1. L12 PtNi3 (space group Pm-3m): r2SCAN meta-GGA conventional cell volume 47.54 Å³, number of atoms in the cell 4, volume per atom 11.89 Å³
2. AlBNP (space group P-6m2): PBE+D2 cell volume 55.41 Å³, number of formula units Z 1, volume per atom 13.85 Å³
3. Sr3Ag (space group Pm-3m): DFT (PBE) unit cell volume 163.7 Å³, number of formula units Z 1
4. La3Ti2AlO9 (space group P4/mmm): DFT (PBEsol) unit cell volume (Z = 1) 173.2 Å³, volume per atom 11.55 Å³
5. MgSc7Cr8Te8O48 (space group P-1): r²SCAN+U unit cell volume (Z = 1) 802.8 Å³
6. CuFeO3 (space group R-3): r²SCAN+U cell volume (hexagonal axes, 30 atoms) 292.8 Å³
7. Sc9Bi3C2N (space group P-3m1): r2SCAN meta-GGA cell volume 280.0 Å³, number of formula units Z 1
8. Ti3NbRu3Co (space group P4mm): DFT (PBEsol) conventional cell volume 113.0 Å³, number of atoms in the cell 8, volume per atom 14.13 Å³
9. La2Pt3CuSi4 (space group P-4m2): r2SCAN meta-GGA volume of the unit cell 180.7 Å³, number of formula units Z 1, volume per atom 18.07 Å³
10. V2NiH6 (space group I4/mmm): DFT (PBEsol) cell volume V (Z = 2) 106.0 Å³, volume per atom 5.890 Å³
11. KNaMg2F6 (space group Fm-3m): r²SCAN+rVV10 unit cell volume (40 atoms) 482.0 Å³
12. CsVF4 (space group P4/mbm): r²SCAN+U unit-cell volume (12 atoms) 198.4 Å³, volume per atom 16.53 Å³